formula & space group & system & theory & remark & result \\
\hline
R-3m bismuth telluride (0001) deposited on R-3c gallium oxide (0001) & - & - & r2SCAN+rVV10 with HSE06 band edges & - & band offset VBM(Bi2Te3) − VBM(Ga2O3) 1.98 eV; band offset CBM(Bi2Te3) − CBM(Ga2O3) -2.39 eV \\
tungsten(110)/niobium pentoxide (100) stack & - & - & r2SCAN+rVV10 & this method failed a lab check: a work of adhesion's change between two substrates & W_sep 2.41 J/m^2; work of adhesion (capped at twice the metal surface energy) 2.41 J/m^2; contact angle (CA) 113 ° \\
CuBe2Cl6 & C2/c & - & r2SCAN+U+rVV10 & - & formation energy from the elements -1.29 eV/atom \\
YAG (YAG) & - & Al self-interstitial (Al(i)), growth conditions most conducive to defect formation & r2SCAN with HSE06 band edges & further charges may be stable & charge-state +3 formation energy (EF at the VB maximum) -8.49 eV; charge-state +2 formation energy (EF at the VB maximum) -3.42 eV; charge-state +1 formation energy (EF at the VB maximum) 1.96 eV \\